Calculated properties

TiWNiCu (P4mm), Pt substituting for Cu, 1 in 8
functional: LDA
density of states within about 0.4 eV of the Fermi level: 0.930 states/eV per atom
largest spin moment on one atom: 0.000 μB

CsKTlGaPb2 (Pm), 2 + 2 superlattice
functional: PBEsol
volume: 36.1 Å³/atom

Te2Se (P6_3mc), 2D form, 4-layer slab
functional: r2SCAN+D4
cleavage energy: 0.34 J/m2

Th2CuAgAs2O2 (P-4m2)
functional: r2SCAN
reflectance at 589 nm: 44.16 %
refractive index at 589 nm: 4.623
extinction coefficient at 589 nm: 1.224
refractive index at 193 nm: 2.014
extinction coefficient at 193 nm: 1.612

fergusonite lutetium tantalate (C2/c), conduction electrons
functional: r2SCAN with spin–orbit coupling
highest power factor over relaxation time (300 K): 15 ×10¹⁰ W/(m K² s)
highest power factor over relaxation time (600 K): 28 ×10¹⁰ W/(m K² s)
highest power factor over relaxation time (900 K): 33 ×10¹⁰ W/(m K² s)

Ba5Ga6O14 (Cmc2_1)
functional: HSE06
calculated band gap: 4.62 eV

Zr6CoBi2 (P-62m)
functional: r2SCAN
net moment: 0.00 μB/atom

Cr5Ir (P4/mmm), 193Ir Mössbauer spectrum
functional: r2SCAN
isomer shift against Ir metal (Ir): 0.59 mm/s

glassy tin indium oxide (Sn0.6In0.4O1.8)
functional: r2SCAN+rVV10
remark: a learned potential made the glass; this method failed its lab check; its conductivities tend to be low
Allen-Feldman thermal conductivity at 300 K: 0.787 W/(m K)
thermal diffusivity at 300 K: 0.322 mm²/s

Ba2Sc2O5(110) (Pbam), O-terminated, with BaSc beneath, from the bulk band edges
functional: r2SCAN
surface ionization energy: 4.43 eV

Rb2BrF7 (C2/c)
functional: r2SCAN
energy above hull: 43 meV/atom
cohesive energy: 2.69 eV/atom
density: 3.82 g/cm³

AgZn (Cm)
functional: r2SCAN
states at the Fermi level: 0.22 per eV per atom